Pb3S3Se2Sn2 (space group R-3m, no. 166) was studied in PET-MAD-S 1.6 (machine-learned potential), where its volume of the unit cell (hexagonal axes, Z = 3) equals 811.6 Å³.
Within PET-OMAD-S (machine-learned potential), CaLiPb (space group I4/mmm, no. 139) is found to have a volume of the unit cell (Z = 4) of 314.6 Å³.
crocoite (lead(II) chromate) was studied in r2SCAN+rVV10, where its volume of the unit cell equals 341.0 Å³, its number of atoms in the cell equals 24 and its volume per atom equals 14.21 Å³.
Ba2Sc2Au2Te3Se3 (space group Pm) was studied in PBEsol, where its volume of the unit cell equals 330.6 Å³ and its number of atoms in the cell equals 12.
Within r2SCAN, Li2Se3Zr (space group C2/m, no. 12) is found to have a volume of the unit cell (24 atoms) of 498.0 Å³ and a volume per atom of 20.75 Å³.
Within r2SCAN+rVV10, O7RuTeTi (space group P2_1/c, no. 14) is found to have a volume of the unit cell of 430.0 Å³, a number of formula units Z of 4 and a volume per atom of 10.75 Å³.
As3BiNi4 (space group Pmm2, no. 25) was studied in PBE, where its volume of the unit cell (8 atoms) equals 127.5 Å³ and its volume per atom equals 15.94 Å³.
rocksalt gallium monotelluride was studied in r2SCAN+D4, where its volume of the unit cell (Z = 4) equals 197.9 Å³ and its volume per atom equals 24.73 Å³.
Al3Co2Zn (space group P4/mmm, no. 123) was studied in SevenNet-0 (machine-learned potential) (remark: doubtful: it relaxed to a cell whose proportions differ from the given one's by over 8%), where its volume of the unit cell equals 78.79 Å³ and its number of atoms in the cell equals 6.
AuRh3Y4 (space group P4/mmm, no. 123) was studied in r2SCAN, where its volume of the unit cell (8 atoms) equals 165.8 Å³.
Within MACE-MPA-0 (machine-learned potential), NiAs-type PtSn (space group P63/mmc) is found to have a volume of the unit cell (4 atoms) of 83.72 Å³ and a volume per atom of 20.93 Å³.
Ni2PdPtSi4Ti4 (space group Pm, no. 6) was studied in MACE-MPA-0 (machine-learned potential), where its volume of the unit cell (12 atoms) equals 189.3 Å³.
Within r2SCAN+U, Cu8MnO16Sr7 (space group I-4m2, no. 119) is found to have a volume of the unit cell (Z = 2) of 826.9 Å³.
Within PBEsol, As7Ga6In (space group R3m, no. 160) is found to have a volume of the unit cell (hexagonal axes, 42 atoms) of 986.3 Å³.
Within r2SCAN+SOC, MgSSc2SeTe2 (space group P1, no. 1) is found to have a volume of the unit cell of 228.1 Å³ and a number of atoms in the cell of 7.
MgZnGe4O10 (space group C2) was studied in MACE-MPA-0 (machine-learned potential), where its volume of the unit cell (32 atoms) equals 374.2 Å³ and its volume per atom equals 11.69 Å³.